DFT (r2SCAN) run on hexagonal LiDySn in #186 finished: ε_2 at 0.5 eV excluding the intraband (Drude) term = 15, ε_2 at 0.75 eV excluding the intraband (Drude) term = 11, ε_2 at 1 eV excluding the intraband (Drude) term = 15, ε_2 at 1.25 eV excluding the intraband (Drude) term = 16, ε_2 at 1.5 eV excluding the intraband (Drude) term = 19, ε_2 at 2 eV excluding the intraband (Drude) term = 22
r2SCAN+U run on trigonal CuMnAsO6 in #163 finished: heat of formation = -1.28 eV/atom
DFT-PBEsol run on D022 NbAl3 in I4/mmm, -1.6% biaxial strain in the (110) plane finished: density of states within about 0.2 eV of the Fermi energy = 0.157 states/eV per atom, average Fermi velocity = 2.908 10⁵ m/s, strain energy = 8.928 meV per atom, mean in-plane normal stress in the tension-positive convention = -5.905 GPa
r2SCAN+rVV10 run on GaP (110)/CuAlS2 (110) interface, fit 3 (remark: this method missed its lab check) finished: VBO (GaP relative to CuAlS2) = 0.13 eV, CBO (GaP relative to CuAlS2) = -0.35 eV
r2SCAN+rVV10 run on amorphous SiCaOxNy (Si:Ca = 75:25, O:N = 49:51) (remark: a learned potential made the glass; this method failed its lab check; its conductivities tend to be low) finished: harmonic Allen-Feldman heat conductivity at 300 K = 0.967 W m-1 K-1, heat diffusivity at 300 K = 0.489 mm²/s
DFT (r2SCAN) run on BaNi2Bi2 in I4/mmm finished: barium electric field gradient (V_zz) = -3.31 ×10²¹ V/m², EFG asymmetry parameter η at the Ba site = 0.00, Ba NQCC (absolute value) = 18.9 MHz, highest nuclear quadrupole resonance frequency of barium = 9.44 MHz, bismuth electric field gradient (V_zz) = 42.0 ×10²¹ V/m², EFG asymmetry parameter η at the Bi site = 0.00
PBEsol with the coupling to phonons run on tetragonal NdZnGa3 in #107 finished: Sommerfeld constant γ = 3.08 mJ/(mol K²)
r2SCAN+U run on monoclinic YCu3V4O12 in #12 finished: electronic density of states at the Fermi level N(E_F) = 0.12 per eV per atom